Calculated properties

* MnRhPdGa (F4̄3m): OFR2 (remark: another spin order may be lower) magnetic moment 4.44 μB/formula unit
* Ba₂NiRhO₆ (R3̄m): r²SCAN+U magnetic moment 3.0 μB/formula unit
* Ag₂O₃ (Fdd2): r²SCANh total spin moment 0.00 μB/formula unit
* skutterudite LaRu₄P₁₂: MS2 magnetic moment per formula unit 0.00 μB
* MgMnGe (P4/nmm): r2SCAN meta-GGA (remark: other calculations of this phase find no net moment) magnetic moment 2.62 μB per formula unit
* PtCuAl (P6₃/mmc): r2SCAN meta-GGA net magnetic moment 0.00 μB per formula unit
* laurionite-type Sr(OH)I: r²SCAN+rVV10 total magnetic moment 0.00 μB/formula unit
* KRuO₃ (Pm3̄m): r2SCAN meta-GGA magnetic moment 0.00 μB per formula unit
* Cr2Ti4O11 (P-1): r²SCAN+U M_tot per f.u. 0.00 μB
* YCoC (P4₂/mmc): r2SCAN meta-GGA M_tot per f.u. 0.00 μB
* A-site-ordered perovskite LaMn₃Cr₄O₁₂: r²SCAN+U magnetic moment per formula unit 0.00 μB
* SmZn₃P₃ (P6₃/mmc): r2SCAN meta-GGA (remark: 4f moments left out) total spin moment 0.00 μB/formula unit
* ScAl₂Si (P4/nmm): GGA-PBE total spin moment 0.00 μB/formula unit
* YBO₃ (R3̄c): r2SCAN meta-GGA magnetic moment 0.00 μB per formula unit
* CaV₂O₅ (Pmmn): HSE06 hybrid DFT net magnetic moment 0.00 μB/formula unit
* RbKNiAs₂ (Cmcm): GGA-PBE net magnetic moment 0.00 μB per formula unit
* Mn₂CoSn₃ (Cmmm): GGA-PBEsol net moment 4.88 μB/formula unit
* AsCl₂F (Pnma): HSE06+D3 total spin moment per formula unit 0.00 μB
* Cr₂Te₂ClI (Pmm2): rev-vdW-DF2 total spin moment per formula unit 6.10 μB
* CoPtCu6 (P-6m2): DFT-LDA (remark: another spin order may be lower) magnetic moment per formula unit 1.34 μB
* AgCd₂AlSe₄ (Pmn2₁): HSE06 hybrid DFT magnetic moment 0.00 μB per formula unit
* Cr₅B₂ (Cmmm): r2SCAN meta-GGA magnetic moment 0.01 μB/formula unit
* ZrAu4Al2 (I4/mmm): r2SCAN meta-GGA (remark: the magnetic order is undecided) total spin moment 0.35 μB/formula unit
* CsCoMn2O6 (P-31m): r²SCAN+U (remark: the magnetic order is undecided) net magnetic moment 6.0 μB/formula unit